Compound	Symmetry	System	Functional	Remark	Result	experiment
TaRuCoAl intermetallic	Pmmm, no. 47	-	MACE-MPA-0 (machine-learned potential)	without LO-TO splitting	maximum zone-center phonon frequency (no LO-TO splitting) 342 cm^-1	-
Tl2B12H12	Fm-3	-	r2SCAN	-	largest phonon frequency in the Brillouin zone 2578 cm^-1; average phonon frequency 961 cm^-1; θ$_{D}$ (from mean phonon frequency) 1843 K; maximum phonon gap 1443 cm^-1; energy of zero-point lattice vibrations 178.7 meV per atom; mass-specific isochoric heat capacity at 298 K 0.454 J/g·K	-
alpha-quartz SiO$_{2}$	-	Zr on the Si site complexed with C on the O site	HSE06	C_O–Zr_Si(-2) has rearranged away from the named sites	binding energy of the complex for Fermi level at the conduction band minimum (positive if bound) 0.97 eV	-
SnSO$_{4}$	P-1, no. 2	holes	HSE06+SOC	-	Seebeck coefficient α for a doping density of 1e+18/cm³ at 300 K 505 uV/K; Seebeck coefficient α for a doping density of 1e+19/cm³ at 300 K 309 uV/K; Seebeck coefficient α for a doping density of 1e+20/cm³ at 300 K 131 uV/K; Seebeck coefficient α for a doping density of 1e+21/cm³ at 300 K 33 uV/K	-
Pm-3m NdHg(110)/Pnma GeSe(001) stack	-	-	r2SCAN+rVV10	this method failed a lab check: work of separation	W$_{sep}$ 1.28 J/m2	-
Sc2SeTe2	R-3m	-	r2SCAN+rVV10	-	atomic volume 27.6 A^3/atom	-
Hf/GaAs(110) interface	-	-	r2SCAN with HSE06 band edges	this method failed a lab check: a barrier's change between two contacts on one III–V crystal; this method failed a lab check: a barrier's change between two nitrides or other such compounds on Si or Ge	n-type barrier height 0.452 eV; p-type barrier height 0.774 eV	Hf on GaAs: Schottky barrier for electrons = 0.82 eV (300 K, n-type; average where reported values spread), Schottky barrier for holes = 0.68 eV (300 K, p-type)
Hf$_{2}$TlC MAX phase	-	-	r2SCAN	-	N(E$_{F}$) with SOC 0.24 per eV per atom	-